DFT results

## tetragonal BaY4Ca (P4/mmm, no. 123)
r2SCAN meta-GGA results
remark: without LO-TO splitting
ω_max(Γ): 162 cm^-1

## MgLa2Y (P4mm), +0.8% biaxial strain in the (001) plane
DFT (PBEsol) results
remark: without LO-TO splitting
ω_max(Γ): 203 cm^-1

## WAg (Pm-3m), at 12 GPa
DFT (PBEsol) results
remark: without LO-TO splitting
ω_max(Γ): 177 cm^-1

## hexagonal WC (P-6m2), +0.8% uniaxial strain along [0001]
DFT (PBEsol) results
remark: without LO-TO splitting
ω_max(Γ): 614 cm^-1